tetragonal intermetallic FeRu2Rh9 (P4/mmm, #123) by r²SCAN -> density of electronic states at ε_F 0.98 per eV per atom
Cr2Se3S (P3m1) by r2SCAN+rVV10 -> hole effective mass in the ab plane 2.0 m0, c-axis hole mass m_h,c 8.8 m0